When Ag4InBi (F-43m) is calculated with r2SCAN meta-GGA, the cell volume V (24 atoms) is 501.9 Å³ and the volume per atom is 20.91 Å³.
We ran DFT (PBEsol) on CsLaCdTe3 (Cmcm) and found that its cell volume V (24 atoms) is 926.7 Å³.
We ran vdW-DF-cx on Pd2AgSn (P-6m2) and found that its cell volume V (4 atoms) is 76.56 Å³ and its volume per atom is 19.14 Å³.
We ran rev-vdW-DF2 on BiAs3Se2Te4 (R3m) and found that its cell volume V (hexagonal axes) is 835.2 Å³ and its number of formula units Z is 3.